DFT results

Ga6N5As (P31m) | GFN1-xTB (tight binding) | lowest optical phonon frequency at Γ (imaginary shown as negative): 84.33 cm-1
amorphous Hf<sub>25.9</sub>Ba<sub>11.1</sub>O<sub>63</sub> | r2SCAN+rVV10 (remark: a learned potential made the glass) | mass density: 7.84 g/cc
Sr4Zn (I4/mmm) | HSE06 | electronic DOS in a window of about ±0.2 eV centered on the Fermi energy: 1.000 states/eV per atom | VRH shear modulus G: 9.98 GPa | Young's modulus (Voigt–Reuss–Hill average): 24.40 GPa | elastic stiffness constant C<sub>11</sub>: 34.72 GPa | elastic stiffness constant C<sub>12</sub>: 0.28 GPa | elastic stiffness constant C<sub>13</sub>: 8.77 GPa
Ti<sub>4</sub>MnInGaAl (Pmmm), (010) facet | r2SCAN | specific surface energy: 1.70 J/m2
orthorhombic strontium pyroniobate (010) deposited on cubic potassium hexachloropalladate(IV) (110) | r2SCAN+rVV10 with HSE06 band edges | hole barrier from Sr<sub>2</sub>Nb<sub>2</sub>O<sub>7</sub> into K<sub>2</sub>PdCl<sub>6</sub>: 1.15 eV | electron barrier from K<sub>2</sub>PdCl<sub>6</sub> into Sr<sub>2</sub>Nb<sub>2</sub>O<sub>7</sub>: 3.06 eV
Sc-Zr-Ni compound ScZr<sub>2</sub>Ni (Cmcm) | r2SCAN (remark: metallic, and in good metals electrons carry most of the heat) | bulk modulus divided by modulus of rigidity: 2.40 | speed of longitudinal sound waves: 4.82 km/s | speed of sound (transverse waves): 2.49 km/s | mean sound velocity v<sub>m</sub>: 2.79 km/s | Θ<sub>D</sub>: 307 K | minimum phonon thermal conductivity: 0.74 W/(m K)
La<sub>6</sub>GeTe<sub>5</sub> (C2/m), chlorine atom occupying a tellurium lattice site (ClTe) (site 3 of 3), sublattice concentration 1/15 | vdW-DF (remark: doubtful: it includes the strain energy of another functional's geometry) | energy of substitution: -0.37 eV
Zr24P8H (P2), (10-2) surface | r2SCAN+rVV10 | specific surface energy: 2.10 J/m2